DFT results

- BaIn3Ga [Cmcm]: DFT-r2SCAN quadrupole coupling size (Ga) 6.47 MHz, highest NQR line (Ga) 3.41 MHz
- Fm-3m LaTe (100)/I-42d CuBS2 (110): r2SCAN+rVV10 shortest distance across 2.76 Å, interface dipole -1.34 eV
- Sc2Se3 [Fddd]: DFT-r2SCAN shear modulus 35 GPa, Young's modulus 87 GPa
- orthorhombic AgIn2SbTe2 [Cmc21, no. 36]: r2SCAN+SOC valence spin splitting 150 meV, conduction spin splitting 60 meV, conduction spin splitting coefficient α 1.5 eV Å
- monoclinic Mg2ZrTiN4 [P2/m, no. 10]: DFT-HSE06 computed least direct gap 1.56 eV, computed band gap with spin-orbit coupling 1.56 eV
- orthorhombic K5NaO2Br2 [Amm2, no. 38]: r2SCAN+SOC valence spin splitting 0.00 meV, valence spin splitting coefficient α 0.06 eV Å, conduction spin splitting 0.00 meV
- Pt15AgZn4 [P4/mmm]: DFT-r2SCAN mean interband ε2 from 800 to 2500 nm 49
- hexagonal Ca2ZnGe3 [P63/mmc, no. 194]: DFT-r2SCAN states at the Fermi level per eV per atom of its element (Ca 3d) 0.087, states at the Fermi level per eV per atom of its element (Zn 3d) 0.003, states at the Fermi level per eV per atom of its element (Ge 4s) 0.031, states at the Fermi level per eV per atom of its element (Ge 4p) 0.11
- orthorhombic NaCuHg2F8 [Cmmm, no. 65]: DFT-r2SCAN mean electron mass 4.00 m_e
- monoclinic KTlO [C2/m, no. 12], [100] axis strained uniaxially by -0.8%: vdW-DF mean electron mass 0.41 m_e
- monoclinic MgZnGaS3Cl [Pc, no. 7]: DFT-HSE06 computed band gap 2.74 eV
- CuAlSeS [I212121]: DFT-r2SCAN energy above hull 9 meV/atom, cohesive energy 4.10 eV/atom, density 4.20 g/cm³
- orthorhombic Dy4MgAl3B16 [Pmm2, no. 25]: DFT-r2SCAN bulk modulus 180 GPa
- tetragonal V4Co5Sb5 [I-4, no. 82]: DFT-r2SCAN bulk over shear modulus 2.05, longitudinal sound speed 5.65 km/s, transverse sound speed 3.07 km/s, mean sound speed 3.43 km/s, Debye temperature 399 K, minimum lattice thermal conductivity 1.0 W/(m K)
- orthorhombic Mg2SnO4 [Cmc21, no. 36]: DFT (LDA) volume 10.5 Å³/atom
- monoclinic LiHo3Ge2O8F2 [C2/c, no. 15], F-site vacancy: DFT-HSE06 (remark: further charges may be stable; 4f levels left out) transition level above valence band (+1/0) 5.00 eV, transition level below conduction band (+1/0) 1.18 eV, transition level above valence band (0/-1) 5.88 eV, transition level below conduction band (0/-1) 0.30 eV
- CaLaCu3 [Cmcm]: DFT-r2SCAN shear modulus 16.2 GPa, Young's modulus 44.1 GPa, Poisson ratio 0.36, density 5.61 g/cm³, hydrostatic bulk modulus 51.3 GPa, universal anisotropy index 0.19
- trigonal NiTc2O8 [P-3m1, no. 164]: r2SCAN+U+rVV10 computed least direct gap 3.39 eV
- tetragonal LaRhPdGa2 [I-4m2, no. 119]: DFT-r2SCAN field gradient Vzz (Pd) 0.95 ×10²¹ V/m², field gradient's asymmetry (Pd) 0.00, quadrupole coupling size (Pd) 15.1 MHz, highest NQR line (Pd) 4.53 MHz, field gradient Vzz (Ga) -1.78 ×10²¹ V/m², field gradient's asymmetry (Ga) 0.02
- Fm-3m PtSn2 (110)/F-43m GaN (110) contact: r2SCAN+rVV10 with HSE06 band edges (remark: this method failed a lab check: a barrier's change between two metals on one substrate) electron barrier 0.471 eV, hole barrier 2.53 eV
- monoclinic Ti3O5 [C2/m, no. 12]: r2SCAN+U mean phonon frequency (Ti) 289 cm-1, mean phonon frequency (O) 434 cm-1
- melt-quenched amorphous hafnium barium zirconium oxide (Ba/(Hf+Ba+Zr) = 0.35, Zr/(Hf+Ba+Zr) = 0.12): r2SCAN+rVV10 (remark: a learned potential made the glass) density 7.14 g/cm³
- hexagonal BaCaSn6 [P-6m2, no. 187]: DFT-r2SCAN colour CIELAB (L*) 85, colour CIELAB (a*) 1, colour CIELAB (b*) 1, colour CIELAB (C*) 1
- tetragonal Ni4CoAl5 [P4/mmm, no. 123]: DFT-r2SCAN energy of formation -0.65 eV/atom
- trigonal Ni2AgCuIn2 [P3m1, no. 156], biaxially strained by -2% in the (11-20) plane: DFT-r2SCAN strain normal to the (11-20) plane 2.016 %
- hexagonal Ba4OCl6 [P63mc, no. 186]: r2SCAN+rVV10 and r2SCAN largest longitudinal e 0.33 C/m², largest longitudinal d 14.3 pC/N, largest shear d 15.4 pC/N, size of hydrostatic d 4.7 pC/N, largest longitudinal g 184 mV m/N, largest thickness coupling k2 3.6 %
- triclinic Ba4Pb2Zn4B14O31 [P1, no. 1]: DFT-r2SCAN computed non-polar reference's band gap 4.05 eV
- rhombohedral Zn4CdS3Se2 [R3m, no. 160]: DFT-HSE06 (remark: doubtful: it includes the strain energy of another functional's geometry) energy of formation -0.57 eV/atom
- monoclinic SrLa2Rh2 [C2/m, no. 12]: DFT-r2SCAN resistivity times mean free path along worst axis 47.0 ×10⁻¹⁶ Ω m²
- tetragonal Ag2HgGeTe4 [I-42m, no. 121]: DFT-HSE06 (remark: without spin-orbit coupling) computed band gap 0.23 eV
- InGa6Sb5As2 [R3m], +1.5% biaxial strain in the (0001) plane: SevenNet-0 (machine-learned potential) energy relative to the unstrained cell 2.992 meV/atom, mean in-plane stress, positive in tension 1.064 GPa
- tetragonal ZrNbSb [I4/mmm, no. 139], biaxially strained by +2% in the (100) plane: DFT (LDA) density of states within about 0.2 eV of the Fermi level 0.621 states/eV per atom